With r2SCAN meta-GGA, we obtain for the (100) facet of SrAgAl6 (P4/mmm, No. 123) (terminated by 4 Al, with SrAgAl2 beneath) a workfunction of 4.6 eV.
With r2SCAN meta-GGA, we obtain for ZnIn2S2Se2 (P1, No. 1) (8 GPa) a frequency of the lowest Γ-point optical mode (negative values denote imaginary frequencies) of 70.93 cm^-1.
With DFT (PBEsol), we obtain for Au3TaTe4 (P-43m, No. 215) a B_0 of 30 GPa.
With r2SCAN+rVV10 with HSE06 band edges, we obtain for TiNiSn(110) on top of ZnAl2O4(110) a valence band offset ΔE_v (positive if lower in ZnAl2O4) of 3.21 eV and a conduction band offset ΔE_c (positive if lower in ZnAl2O4) of -2.23 eV.
Calculations on CsRhTe2 (R-3m) with HSE06 hybrid DFT yield a calculated bandgap energy of 1.2 eV.
With r2SCAN meta-GGA, we obtain for Ca2AgAu (P21/m, No. 11) a volume-normalized absorption cross section of a small nanosphere in water (400–700 nm) of 35 μm²/μm³ and a volume-normalized absorption cross section of a small nanosphere in water (700–1350 nm) of 6.7 μm²/μm³.
With DFT (PBEsol), we obtain for Li2RaGeSe4 (I-42m, No. 121) an electron effective mass m* of 0.39 m0.
With r2SCAN+U, we obtain for NiAlTeO6 (P42nm, No. 102) a formation energy relative to the convex hull of 57 meV per atom, a density ρ of 5.75 g cm⁻³ and a formation energy per atom including spin-orbit coupling of -1.729 eV atom⁻¹.
Calculations on Fr4Ca3Cl10 (I4/mmm, No. 139) with r2SCAN+rVV10 yield a Bader volume averaged over Fr sites of 43.0 Å3, a Bader volume averaged over Ca sites of 12.7 Å3 and a Bader volume averaged over Cl sites of 34.2 Å3.
With r2SCAN meta-GGA, we obtain for Y2CdGe2 (P4/mbm, No. 127) an occupation n_4p per Ge atom of 3.2 and an E_F-referenced center of mass of the occupied Ge 4p partial DOS of -2.88 eV.
With HSE06 hybrid DFT, we obtain for BaTiN2 (I-42d, No. 122) a calculated smallest valence-to-conduction band gap at the same k-point of 2.793 eV.
Calculations on La2Zn4InAl3 (P-4m2, No. 115) with r2SCAN meta-GGA yield an imaginary dielectric function ε_2 (interband only) at 0.5 eV of 26, an imaginary dielectric function ε_2 (interband only) at 0.75 eV of 24, an imaginary dielectric function ε_2 (interband only) at 1 eV of 27, an imaginary dielectric function ε_2 (interband only) at 1.25 eV of 31, an imaginary dielectric function ε_2 (interband only) at 1.5 eV of 24 and an imaginary dielectric function ε_2 (interband only) at 2 eV of 27.